[PET-MAD-S 1.6 (machine-learned potential)] Li2GeSSe2 [Imm2]: unit cell volume (12 atoms) = 268.0 Å³
[r2SCAN+rVV10] Li4SrP2 [R-3m]: cell volume V (hexagonal axes) = 370.6 Å³, number of formula units Z = 3